Computed values

DFT-r2SCAN run on Sc6PdPt5 (Cmmm, #65) finished: partial DOS of Sc 3d states at E_F per eV and Sc atom = 0.53, partial DOS of Pd 4d states at E_F per eV and Pd atom = 0.24, partial DOS of Pt 5d states at E_F per eV and Pt atom = 0.23
DFT-r2SCAN run on Ti6TaNb2 (Ibam, #72) finished: partial DOS of Ti 3d states at E_F per eV and Ti atom = 0.96, partial DOS of Ta 5d states at E_F per eV and Ta atom = 0.50, partial DOS of Nb 4d states at E_F per eV and Nb atom = 0.76
DFT-r2SCAN run on Cu6AuGe2 (P-62m, #189) finished: partial DOS of Cu 3d states at E_F per eV and Cu atom = 0.092, partial DOS of Au 5d states at E_F per eV and Au atom = 0.082, partial DOS of Ge 4s states at E_F per eV and Ge atom = 0.085, partial DOS of Ge 4p states at E_F per eV and Ge atom = 0.30
r2SCAN+rVV10 run on Sr5Sb3 (P63/mcm, #193) finished: partial DOS of Sr 4d states at E_F per eV and Sr atom = 0.048, partial DOS of Sb 5s states at E_F per eV and Sb atom = 0.001, partial DOS of Sb 5p states at E_F per eV and Sb atom = 0.009